Calculated properties

Crystal; Space group; System; Theory; Remark; Result
YB12 (yttrium boride); Fm-3m; -; r2SCAN; -; "colour parameter L* 64; color coordinate a* -2; yellowness (b*) -5; CIELAB chroma C* 5"
RbAlO2 (rubidium aluminum oxide); I-42d; -; GW (G0W0 from HSE06); -; calculated lowest direct bandgap 6.934 eV
PbTcO4I; C2/m; -; r2SCAN+rVV10; -; heat of formation -1.32 eV atom⁻¹
Li2CeP2 (lithium cerium phosphide); P-3m1; (10-11) surface, Li termination above P; r2SCAN; -; shift of the outer Li atoms toward the vacuum, relative to the slab midplane -0.16 angstrom
Al4AsSb3; Pmm2; -; PET-OMat-S (machine-learned potential); -; "Voigt–Reuss–Hill shear modulus 30.21 GPa; Young's modulus (Voigt–Reuss–Hill average) 76.01 GPa; VRH Poisson's ratio 0.258; Vickers hardness (empirical model) 4.562 GPa; polycrystalline longitudinal elastic wave velocity vl 4.810 km/s; transverse wave speed cT in a polycrystalline solid 2.747 km/s"
LaCu4Ga intermetallic; F-43m; -; r2SCAN; -; "electron density-of-states effective mass 1.2 m_0; conduction-band effective DOS at room temperature 3.3e+19 per cm³; E_CB2 − E_CB1 0.00 eV; hole effective mass 0.61 m_0; DOS effective mass m*_DOS (holes) 2.1 m_0; effective valence band density of states (300 K) 7.7e+19 per cm³"
β-AgBiSe2; -; -; r2SCAN shifted to the HSE06 gap with spin–orbit coupling; -; "calculated absorption onset relative to the band gap 0.55 eV; direct absorption edge (α = 10 μm⁻¹) 1.33 eV; coefficient of direct absorption for 589 nm light 81 per μm; maximum theoretical PV efficiency for a 0.5-micrometer-thick absorber (direct absorption only) 8.5 %"
NiCu2Au4 intermetallic; I4/mmm; -; r2SCAN; -; "unsigned quadrupole coupling constant (QCC) of Cu 8.23 MHz; highest Cu NQR frequency 4.15 MHz"
SrxPb1−xHfO3 (x = 0.5)/BiYO3, coherently strained to (001)-oriented La0.5Y0.5LuO3; -; -; a dielectric-dependent hybrid with spin–orbit coupling; this method failed a lab check: barrier for electrons; ΔEc (second layer relative to the first layer) -0.455 eV
LiHgSCl; R3m; -; r2SCAN+rVV10; -; "electron density-of-states effective mass 0.16 m_0; conduction-band effective DOS at room temperature 1.6e+18 per cm³; E_CB2 − E_CB1 3.91 eV; hole effective mass 0.55 m_0; DOS effective mass m*_DOS (holes) 2.0 m_0; effective valence band density of states (300 K) 6.9e+19 per cm³"
SnWS2 (tin tungsten sulfide); P63/mmc; -; Meep, on r2SCAN+rVV10; -; "dense L/S contrast of the mask 94.4 %; mask's best-focus shift between two pitches 6.8 nm"
double perovskite Sr2ScTaO6; P21/c; oxygen-site nitrogen, site 4e at 0.32 0.23 0.03, in the growth that favours it most; r2SCAN with HSE06 band edges; further charges may be stable; formation energy (EF = Eg/2) 1.48 eV